crystal, theory, result
"film of magnesium(0001) on tantalum phosphide (001), lattice match 4", r2SCAN+rVV10, shortest distance across 2.79 Å; contact potential -0.676 eV
"film of tantalum hemicarbide (0001) on boron phosphide (111)B, lattice match 2", r2SCAN+rVV10, shortest distance across 2.39 Å; interface dipole -0.165 eV
film of niobium(100) on triclinic HZO(001) [baddeleyite (001)], r2SCAN+rVV10, shortest distance across 2.02 Å; interface dipole -0.198 eV
film of zirconium ditelluride (0001) on bismuth dioxide (11-1), r2SCAN+rVV10, shortest distance across 3.19 Å; interface dipole -0.114 eV
film of zirconium ditelluride (0001) on SiC2N4(100), r2SCAN+rVV10, shortest distance across 2.78 Å
"film of Zr3Al3C5(0001) on boron arsenide (111)A, lattice match 2", r2SCAN+rVV10, shortest distance across 2.11 Å; interface dipole -1.60 eV
"film of technetium(0001) on K2PtS2(001), lattice match 2", r2SCAN+rVV10, shortest distance across 3.29 Å; interface dipole 2.66 eV
film of tungsten mononitride (10-12) on orthorhombic barium titanate (100), r2SCAN+rVV10, shortest distance across 1.93 Å; interface dipole -0.0211 eV
film of iridium triphosphide (100) on AlInAs2(001) [zincblende (100)], r2SCAN+rVV10, shortest distance across 2.31 Å
film of SrPd5(10-10) on copper zinc germanium selenide (001), r2SCAN+rVV10, shortest distance across 2.47 Å; interface dipole 0.74 eV
film of bcc tungsten(110) on barium orthostannate (001), r2SCAN+rVV10, shortest distance across 1.83 Å; interface dipole 3.93 eV
film of niobium(110) on silicon carbide (110) (F-43m), r2SCAN+rVV10, shortest distance across 2.12 Å; interface dipole -0.292 eV
film of gold(100) on zinc orthostannate (010) [spinel (110)], r2SCAN+rVV10, shortest distance across 2.17 Å; interface dipole -0.0212 eV
film of fcc cobalt(100) on zinc selenide (100), r2SCAN+rVV10, shortest distance across 2.35 Å; interface dipole -1.87 eV
film of cubic lanthanum(111) on copper cadmium germanium sulfide (010), r2SCAN+rVV10, shortest distance across 2.73 Å; interface dipole -1.21 eV
P63/mmc Hf(0001) on P-3m1 HfS2(0001), r2SCAN+rVV10, shortest distance across 2.45 Å; interface dipole -0.51 eV
film of cobalt disilicide (110) on cesium fluoride (110), r2SCAN+rVV10, shortest distance across 1.89 Å; interface dipole 1.92 eV
film of praseodymium dihydride (110) on lanthanum hafnate (110), r2SCAN+rVV10, shortest distance across 2.09 Å; interface dipole -0.37 eV
"Pm-3m HoRh(100) on F-43m AlSb(100), fit 2", r2SCAN+rVV10, shortest distance across 2.38 Å; interface dipole -0.984 eV
P42/mnm RuO2(110) on P-6m2 GaSe(0001), r2SCAN+rVV10, shortest distance across 3.03 Å; interface dipole 0.198 eV
film of diiridium phosphide (111) on tungsten diselenide (0001), r2SCAN+rVV10, shortest distance across 2.61 Å; interface dipole 0.57 eV
film of rhodium(110) on InGaN2(100) [wurtzite (11-20)], r2SCAN+rVV10, shortest distance across 1.96 Å; interface dipole 0.52 eV
film of platinum disulfide (0001) on 4H silicon carbide (0001)A, r2SCAN+rVV10, shortest distance across 2.29 Å
"I-42d SiO2(110) on Fm-3m HfO2(110), fit 2", r2SCAN+rVV10, shortest distance across 1.62 Å